At the MS-B86bl level, Tb2Ni2Sn (P4/mbm) (remark: other calculations of this phase find no net moment) shows a net magnetic moment of 12.24 μB/formula unit. At the r2SCAN+rVV10 level, Mg<sub>3</sub>(BO<sub>3</sub>)(OH)<sub>3</sub> (P6<sub>3</sub>/m, no. 176) shows a net magnetic moment of 0.00 μB/formula unit. At the r2SCAN+rVV10 level, CsHg3Bi (I4mm) shows a net magnetic moment of 0.00 μB/formula unit. According to DFT-PBEsol, PbSb2O6-type manganese antimonate (remark: other calculations of this phase find no net moment) has a net magnetic moment of 5.00 μB/formula unit. According to r2SCAN+rVV10, Li<sub>2</sub>HfI<sub>6</sub> (P-31m, no. 162) has a net magnetic moment of 0.00 μB/formula unit. According to vdW-DF3-opt2, hexagonal GST (P-3m1, no. 164) has a net magnetic moment of 0.00 μB/formula unit. At the DFT (r2SCAN) level, CuNi<sub>3</sub>As<sub>8</sub>O<sub>16</sub> (C222, no. 21) shows a net magnetic moment of 1.00 μB/formula unit. According to DFT (r2SCAN), GeSi<sub>2</sub>N<sub>4</sub> (P2<sub>1</sub>/m, no. 11) has a net magnetic moment of 0.00 μB/formula unit. At the DFT (r2SCAN) level, Ti<sub>5</sub>Ga<sub>3</sub> (P6<sub>3</sub>/mcm, no. 193) shows a net magnetic moment of 1.77 μB/formula unit. According to r2SCAN+U, t-lithium iron(III) oxide (Pna2<sub>1</sub>, no. 33) has a net magnetic moment of 0.00 μB/formula unit. At the r2SCAN+U level, Cs<sub>2</sub>MnBrCl<sub>4</sub> (P4/mmm, no. 123) shows a net magnetic moment of 0.00 μB/formula unit. At the DFT (r2SCAN) level, TiNiGa (P6<sub>3</sub>/mmc, no. 194) shows a net magnetic moment of 0.00 μB/formula unit. According to DFT (r2SCAN), Hf3ZrRu4Co16 (P-43m) (remark: another spin order may be lower) has a net magnetic moment of 30.37 μB/formula unit. At the optB86b-vdW+SOC level, Fe<sub>3</sub>PdP (Pm-3m, no. 221) (remark: another spin order may be lower) shows a net magnetic moment of 7.41 μB/formula unit. According to r2SCAN+rVV10, KY(CO3)2 (R-3) has a net magnetic moment of 0.00 μB/formula unit. At the DFT (r2SCAN) level, wurtzite-stannite Ag<sub>2</sub>ZnSiS<sub>4</sub> shows a net magnetic moment of 0.00 μB/formula unit.